First-principles data

According to r²SCAN, Y2CaAs2 (P4/mbm, no. 127) has an elastic constant (C11) of 131 GPa, an elastic constant (C12) of 41.7 GPa, an elastic constant (C13) of 34.0 GPa, an elastic constant (C33) of 150 GPa, an elastic constant (C44) of 39.7 GPa and an elastic constant (C66) of 58.9 GPa. At the r²SCAN level, GaIr2MgBa2 (Ibam, no. 72) shows an elastic constant (C44) of 22.7 GPa, an elastic constant (C55) of 35.2 GPa and an elastic constant (C66) of 24.3 GPa. According to r²SCAN+rVV10, TiSiTe6 (C2/m) has an elastic constant (C44) of 27.7 GPa, an elastic constant (C55) of 7.7 GPa, an elastic constant (C66) of 11.4 GPa, an elastic constant (C15) of 0.6 GPa, an elastic constant (C25) of -0.8 GPa and an elastic constant (C35) of -3.7 GPa. At the r²SCAN level, Ag2SrSiSe2S2 (C2, no. 5) shows an elastic constant (C46) of -0.2 GPa. According to r²SCAN+rVV10, NH4SnSO4F (P2_1/c, no. 14) has an elastic constant (C46) of 3.2 GPa. At the r²SCAN level, Mg3Ni2Si4 (C2/m) shows an elastic constant (C44) of 37.3 GPa, an elastic constant (C55) of 37.5 GPa, an elastic constant (C66) of 49.1 GPa, an elastic constant (C15) of -11.4 GPa, an elastic constant (C25) of -3.8 GPa and an elastic constant (C35) of -17.7 GPa. According to r²SCAN, Co2TiSc (P4/mmm, no. 123) has an elastic constant (C11) of 246 GPa, an elastic constant (C12) of 70.7 GPa, an elastic constant (C13) of 73.8 GPa, an elastic constant (C33) of 242 GPa, an elastic constant (C44) of 77.3 GPa and an elastic constant (C66) of 76.7 GPa. At the r²SCAN level, Ba3ZnB5O14P (Pmn2_1, no. 31) shows an elastic constant (C44) of 27.0 GPa, an elastic constant (C55) of 70.2 GPa and an elastic constant (C66) of 44.1 GPa.